DFT results

We ran DFT (r2SCAN) on the Ti3GeN2(10-10) surface in P63/mmc, hexagonal and found that its adsorption energy of CO by r2SCAN is -1.164 eV.